First-principles data

Task: estimate the hybrid DFT (HSE06) result for Zr2TiSn (P4/mmm) (remark: doubtful: the cell and its end members may not have kept one structure).
Answer: mixing enthalpy with respect to Pm-3m Ti3Sn and Pm-3m Zr3Sn 24.28 meV atom⁻¹

Task: estimate the DFT (r2SCAN) result for WNiPt2 (I4/mmm).
Answer: density of states at the Fermi level with spin-orbit coupling 0.56 per eV per atom and binding energy per atom relative to free atoms (SOC included) 5.85 eV atom⁻¹